{"formula": "Cu2NiAsS4", "sg": "I-42m, no. 121", "case": "point defect Ag_Cu, 1 in 8", "xc": "PBEsol", "density of states within about 0.4 eV of the Fermi energy [states/eV per atom]": 0.549}
{"formula": "VPt2Pd", "sg": "P4/mmm, no. 123", "case": "neutral point defect v_Pd, 32-atom cell", "xc": "PBEsol", "density of states within about 0.4 eV of the Fermi energy [states/eV per atom]": 1.001, "DOS spin polarization near E_F [%]": 68.39, "net μ_spin per cell [μ_B]": 9.406, "largest on-site spin moment [μ_B]": 1.417}
{"formula": "Sc4CoRu3C8", "sg": "I-42m, no. 121", "case": "at 6 GPa", "xc": "r²SCAN", "density of states within about 0.4 eV of the Fermi energy [states/eV per atom]": 0.407}
{"formula": "TaVSi4", "sg": "P4/mmm, no. 123", "case": "1 + 1 superlattice", "xc": "r²SCAN", "density of states within about 0.4 eV of the Fermi energy [states/eV per atom]": 0.325}
{"formula": "NbS2", "sg": "R-3m, no. 166", "xc": "LDA", "density of states within about 0.4 eV of the Fermi energy [states/eV per atom]": 0.526}
{"formula": "Ti4GeSb7", "sg": "Pm", "xc": "HISS", "density of states within about 0.4 eV of the Fermi energy [states/eV per atom]": 0.272}
{"formula": "Cr3Zn3O8", "sg": "R-3m, no. 166", "xc": "r²SCAN", "density of states within about 0.4 eV of the Fermi energy [states/eV per atom]": 0.314, "DOS spin polarization near E_F [%]": 99.93, "largest on-site spin moment [μ_B]": 2.665}
{"formula": "Fe2Co3", "sg": "I4/mmm, no. 139", "case": "point defect Cu_Co (8-fold site), 1 in 15", "xc": "r²SCAN", "density of states within about 0.4 eV of the Fermi energy [states/eV per atom]": 0.463, "DOS spin polarization near E_F [%]": -40.75, "net μ_spin per cell [μ_B]": 54.44, "largest on-site spin moment [μ_B]": 3.028}
{"formula": "Sb2AsTe", "sg": "C2/m", "case": "+3% shear strain between [010] and [100]", "xc": "r2SCAN-L", "density of states within about 0.4 eV of the Fermi energy [states/eV per atom]": 0.573}
{"formula": "HfTiAg10", "sg": "I4/mmm, no. 139", "case": "-0.5% uniaxial strain along [001]", "xc": "BEEF-vdW", "density of states within about 0.4 eV of the Fermi energy [states/eV per atom]": 0.581}
{"formula": "WRuIr2O8", "sg": "Cmm2, no. 35", "case": "+1% uniaxial strain along [100]", "xc": "r²SCAN", "density of states within about 0.4 eV of the Fermi energy [states/eV per atom]": 0.440}
{"formula": "ZrMoN2", "sg": "P-6, no. 174", "xc": "rev-vdW-DF2", "density of states within about 0.4 eV of the Fermi energy [states/eV per atom]": 0.211}
{"formula": "Nb6PtAl", "sg": "Pm-3, no. 200", "case": "point defect Zn_Al, 1 in 4", "xc": "GAM", "density of states within about 0.4 eV of the Fermi energy [states/eV per atom]": 1.202}
{"formula": "Zr3CN2", "sg": "P63/mmc, no. 194", "xc": "LDA", "density of states within about 0.4 eV of the Fermi energy [states/eV per atom]": 0.266}
{"formula": "Pt6PdNi8", "sg": "C2/m, no. 12", "case": "neutral point defect V_Ni (site 1 of 3), 30-atom cell", "xc": "r²SCAN", "density of states within about 0.4 eV of the Fermi energy [states/eV per atom]": 1.031, "DOS spin polarization near E_F [%]": -59.18, "net μ_spin per cell [μ_B]": 17.66, "largest on-site spin moment [μ_B]": 0.937}
{"formula": "C24H12Cl4N4O2S8", "sg": "P-1, no. 2", "xc": "vdW-DF", "density of states within about 0.4 eV of the Fermi energy [states/eV per atom]": 0.083}
{"formula": "AuCu4Si", "sg": "C2/m", "case": "neutral Cu-on-Au antisite, 24-atom cell", "xc": "r2SCAN+SOC", "remark": "doubtful", "density of states within about 0.4 eV of the Fermi energy [states/eV per atom]": 0.338}
{"formula": "TaVSn2", "sg": "I4mm, no. 107", "xc": "r²SCAN", "density of states within about 0.4 eV of the Fermi energy [states/eV per atom]": 0.740, "Γ-point frequency of the computational cell's topmost phonon branch [cm-1]": 266.8, "alloy formation enthalpy from the I4/mmm parent compounds VSn and TaSn [meV/atom]": 14.45}
{"formula": "ZrPdSb", "sg": "Pnma, no. 62", "xc": "HSE06", "density of states within about 0.4 eV of the Fermi energy [states/eV per atom]": 0.363}
{"formula": "Mg2Pd10AlGa3", "sg": "Amm2, no. 38", "xc": "PBEsol", "density of states within about 0.4 eV of the Fermi energy [states/eV per atom]": 0.353, "alloy formation enthalpy from the I4/mmm parent compounds MgPd5Al2 and MgPd5Ga2 [meV/atom]": -0.732}
{"formula": "Hf2Al", "sg": "I4/mcm, no. 140", "xc": "r²SCAN", "density of states within about 0.4 eV of the Fermi energy [states/eV per atom]": 0.978, "Γ-point frequency of the computational cell's topmost phonon branch [cm-1]": 410.0}
{"formula": "CdSnSe2", "sg": "C2/m, no. 12", "xc": "r²SCAN", "density of states within about 0.4 eV of the Fermi energy [states/eV per atom]": 0.157}
{"formula": "RuSn2", "sg": "I4/mcm, no. 140", "xc": "HSE12s", "density of states within about 0.4 eV of the Fermi energy [states/eV per atom]": 0.441}
{"formula": "Fe2BC3", "sg": "Fmm2", "case": "on the lattice of Ru2BC3", "xc": "r²SCAN", "density of states within about 0.4 eV of the Fermi energy [states/eV per atom]": 0.398, "DOS spin polarization near E_F [%]": -65.94, "largest on-site spin moment [μ_B]": 2.990}
{"formula": "Ca2Mg3Ga", "sg": "R-3m", "case": "neutral Ga-on-Mg antisite, 24-atom cell", "xc": "HSE06", "density of states within about 0.4 eV of the Fermi energy [states/eV per atom]": 0.470}
{"formula": "V2Al3", "sg": "C2/m, no. 12", "case": "point defect Ge_Al (14-fold site), 16.7% Ge", "xc": "HSE06", "remark": "doubtful: the average over energy may be far from the value at the Fermi level itself, and can even change the other way", "density of states within about 0.4 eV of the Fermi energy [states/eV per atom]": 0.255}
{"formula": "Ni5AuCu2In4", "sg": "P3m1, no. 156", "case": "point defect Ag_Cu (next to 3 Au, 5 In and 6 Ni), 1 in 6", "xc": "OFR2", "density of states within about 0.4 eV of the Fermi energy [states/eV per atom]": 0.526}
{"formula": "1T-PdTe2", "case": "point defect W_Pd, 1 in 9", "xc": "MS1", "remark": "doubtful: a missing or small moment may come from starting with too little spin, or none", "density of states within about 0.4 eV of the Fermi energy [states/eV per atom]": 0.545}
{"formula": "CrPd2Zn", "sg": "Fmmm, no. 69", "xc": "HSE06", "density of states within about 0.4 eV of the Fermi energy [states/eV per atom]": 0.296, "largest on-site spin moment [μ_B]": 3.878}
{"formula": "Mg3Y2Mn", "sg": "P4/mmm, no. 123", "xc": "r²SCAN", "remark": "doubtful: it relaxed to a cell whose proportions differ from the given one's by over 8%", "density of states within about 0.4 eV of the Fermi energy [states/eV per atom]": 0.739, "DOS spin polarization near E_F [%]": -26.09, "largest on-site spin moment [μ_B]": 4.424}
{"formula": "CoNi5Si6", "sg": "Pmm2", "xc": "mBEEF", "density of states within about 0.4 eV of the Fermi energy [states/eV per atom]": 0.247}
{"formula": "AgRhCu3", "sg": "P2/m, no. 10", "xc": "r²SCAN", "density of states within about 0.4 eV of the Fermi energy [states/eV per atom]": 0.632, "Voigt–Reuss–Hill shear modulus [GPa]": 53.06, "Hill Young's modulus E_H [GPa]": 143.5, "Γ-point frequency of the computational cell's topmost phonon branch [cm-1]": 257.6, "alloy formation enthalpy from the R-3m parent compounds Rh2Cu3 and Ag2Cu3 [meV/atom]": 86.51, "isotropic Poisson ratio (VRH)": 0.352}